Calculated properties

SrBi<sub>2</sub>S<sub>4</sub> [Cmcm] / PBEsol / average volume per atom 26 Å^3/atom
Ag<sub>4</sub>P<sub>3</sub> [P-1] / r2SCAN+rVV10 / average volume per atom 18 Å^3/atom
Na<sub>2</sub>MnSnS<sub>4</sub> [I-4], +2% equibiaxial strain in (001) / PBEsol (remark: doubtful: it relaxed to a cell whose proportions differ from the given one's by over 8%) / average volume per atom 24 Å^3/atom
Pa<sub>5</sub>S<sub>6</sub> [C2/m] / r²SCAN / average volume per atom 22 Å^3/atom